DFT results

r2SCAN predicts that cubic ordered Mg₀.₅Zn₀.₅InF₃ (Fm3̄m, No. 225) has an elastic stiffness constant C11 of 121 GPa, an elastic stiffness constant C12 of 61.8 GPa and an elastic stiffness constant C44 of 36.2 GPa.